half-Heusler YPtSb by TM → unit cell volume 279.2 Å³, number of atoms in the cell 12
tetragonal ScZr$_{2}$Al [I4/mmm] by TM → unit cell volume 166.5 Å³, number of atoms in the cell 8, volume per atom 20.81 Å³
tetragonal Gd$_{2}$CuO$_{4}$ [I4/mmm] by DFT-PBEsol → unit cell volume (14 atoms) 175.4 Å³
tetragonal Na$_{3}$Zr$_{3}$In$_{2}$C$_{2}$ [P$\bar{4}$m2] by MACE-MPA-0 (machine-learned potential) → unit cell volume 201.9 Å³, number of formula units Z 1
monoclinic C$_{6}$H$_{24}$F$_{6}$N$_{2}$O$_{2}$Sn [C2/m] by r²SCAN+rVV10 → unit cell volume 714.2 Å³, number of atoms in the cell 82, volume per atom 8.710 Å³
tetragonal Er$_{5}$CuS$_{4}$ [I4/m] by r²SCAN+rVV10 → unit cell volume (20 atoms) 407.0 Å³
Li2RhGa [Fm-3m] by DFT (r2SCAN) → unit cell volume 199.7 Å³, number of formula units Z 4
tetragonal MgB$_{2}$Se$_{4}$ [I4/m] by DFT-PBEsol → unit cell volume (14 atoms) 277.3 Å³
Cd8Zn24OTe31 [R3m] by DFT (r2SCAN) → unit cell volume (hexagonal axes) 5652 Å³, number of atoms in the cell 192
Rb2SbBrCl4 [Cm] by r²SCAN+rVV10 → unit cell volume 512.3 Å³, number of formula units Z 2
tetragonal PbMg$_{4}$S$_{3}$Se$_{2}$ [I4mm] by DFT (r2SCAN) → unit cell volume 435.3 Å³, number of atoms in the cell 20
rock-salt ZrC by DFT-PBEsol → unit cell volume (Z = 4) 101.7 Å³, volume per atom 12.72 Å³
low-temperature LaIr$_{2}$Si$_{2}$ by DFT (LDA) → unit cell volume 169.3 Å³, number of formula units Z 2
orthorhombic Ba$_{2}$PdBi$_{3}$ [Pmm2] by r²SCAN+rVV10 → unit cell volume 210.7 Å³, number of atoms in the cell 6, volume per atom 35.11 Å³
Mg6S3Te2Se [P31m] by DFT-PBE → unit cell volume (Z = 1) 325.8 Å³, volume per atom 27.15 Å³
monoclinic Ac$_{2}$CdAs$_{2}$P$_{2}$ [P2$_{1}$] by DFT (r2SCAN) → unit cell volume (14 atoms) 378.8 Å³
LiBC [R3m] by DFT (r2SCAN) → unit cell volume (hexagonal axes) 71.91 Å³, number of atoms in the cell 9
rhombohedral Na$_{2}$ClI [R$\bar{3}$m] by RPBE → unit cell volume (hexagonal axes) 372.0 Å³, number of formula units Z 3
C8H8BrNS2 [P2_1, no. 4] by r²SCAN+D3(BJ) → unit cell volume (Z = 2) 479.2 Å³, volume per atom 11.98 Å³
rhombohedral CsK$_{2}$PuF$_{6}$ [R3] by r²SCAN+U → unit cell volume (hexagonal axes, 30 atoms) 668.1 Å³
rhombohedral Mn$_{2}$CrReO$_{6}$ [R3] by r²SCAN+U → unit cell volume (hexagonal axes, Z = 3) 322.5 Å³
tetragonal PtAgCu$_{2}$ [P4/mmm] by DFT-PBEsol → unit cell volume 54.02 Å³, number of formula units Z 1
tetragonal BaMn$_{2}$As$_{2}$ [I4/mmm] by CHGNet 0.3.0 (machine-learned potential) → unit cell volume (10 atoms) 216.0 Å³
Ga3P2As [P3m1] by DFT-PBE → unit cell volume 133.0 Å³, number of formula units Z 1, volume per atom 22.17 Å³